compound	symmetry	system	functional	remark	result
CrCdGaF6	P312	-	LDA+U	doubtful: it relaxed to a cell whose proportions differ from the given one's by over 8%	lowest optical-branch frequency at the BZ center (negative for an imaginary mode) 43.29 cm^-1
Bi2La3Te	Immm	-	PBEsol	-	lowest optical-branch frequency at the BZ center (negative for an imaginary mode) 48.83 cm^-1
AlTi2HfB	P4/mmm	-	PBEsol	-	lowest optical-branch frequency at the BZ center (negative for an imaginary mode) 159.2 cm^-1
MnTi2Te6	C2/m	-	rVV10	-	lowest optical-branch frequency at the BZ center (negative for an imaginary mode) 48.32 cm^-1
ordered AuBr0.5I0.5	P-421m	at 0.5 gigapascals	r2SCAN+D3(BJ)	-	lowest optical-branch frequency at the BZ center (negative for an imaginary mode) 21.31 cm^-1
Mo4Ta	I4/m	-	PBEsol	-	lowest optical-branch frequency at the BZ center (negative for an imaginary mode) 154.8 cm^-1
Nb4Hf	C2/m	-	PBEsol	-	lowest optical-branch frequency at the BZ center (negative for an imaginary mode) 60.36 cm^-1
Ni2CoIrSc4	R-3m	-	MACE-MPA-0 (machine-learned potential)	-	lowest optical-branch frequency at the BZ center (negative for an imaginary mode) 96.37 cm^-1
GaAuLa4	P4/mmm	-	PBEsol	-	lowest optical-branch frequency at the BZ center (negative for an imaginary mode) 30.93 cm^-1
AlCaSr2N3	P4/mmm	-	BEEF-vdW	-	lowest optical-branch frequency at the BZ center (negative for an imaginary mode) 72.07 cm^-1
ZnCu2SiS4	Pmn21	at 10 gigapascals	r²SCAN	-	lowest optical-branch frequency at the BZ center (negative for an imaginary mode) 57.04 cm^-1; direction-averaged optical dielectric constant 6.867; direction-averaged n(0) 2.620
CoLaPoO6	P312	+3% equibiaxial strain in (0001)	PBEsol	-	lowest optical-branch frequency at the BZ center (negative for an imaginary mode) 102.2 cm^-1
Zr4InO2Se	P-6m2	-	SevenNet-0 (machine-learned potential)	-	lowest optical-branch frequency at the BZ center (negative for an imaginary mode) 67.01 cm^-1
Ga2Ag2LaMg	P-3m1	-	HSE06	-	lowest optical-branch frequency at the BZ center (negative for an imaginary mode) 61.42 cm^-1
ReTi2V9	Cmmm	-	PBEsol	-	lowest optical-branch frequency at the BZ center (negative for an imaginary mode) 135.3 cm^-1
ZnNiLu2	Amm2	-	PBEsol	-	lowest optical-branch frequency at the BZ center (negative for an imaginary mode) 82.24 cm^-1
TlCs4Cl5	I4	-2.4% axial strain in the [100] direction	PBEsol	-	lowest optical-branch frequency at the BZ center (negative for an imaginary mode) 32.95 cm^-1; direction-averaged optical dielectric constant 2.802; direction-averaged n(0) 1.674
PtBa3O4	I4/mmm	-0.5% equibiaxial strain in (001)	PET-OMat-S+D3(BJ) (machine-learned potential)	-	lowest optical-branch frequency at the BZ center (negative for an imaginary mode) 35.84 cm^-1
N2S3O2	C2/c	at 2 gigapascals	rVV10	-	lowest optical-branch frequency at the BZ center (negative for an imaginary mode) 39.00 cm^-1
AgSbF6	R-3	at 12 gigapascals	HSE06	-	lowest optical-branch frequency at the BZ center (negative for an imaginary mode) 75.33 cm^-1
Mo2V4N3	C2	-	HSE06	-	lowest optical-branch frequency at the BZ center (negative for an imaginary mode) 148.9 cm^-1
V3WTi2C6	P-3m1	-	PBEsol	-	lowest optical-branch frequency at the BZ center (negative for an imaginary mode) 87.98 cm^-1
Au2Pt	C2/m	-	SevenNet-l3i5 (machine-learned potential)	-	lowest optical-branch frequency at the BZ center (negative for an imaginary mode) 55.29 cm^-1
YAsTe	P4/nmm	on the lattice of ScAsTe	PBEsol	-	lowest optical-branch frequency at the BZ center (negative for an imaginary mode) 64.13 cm^-1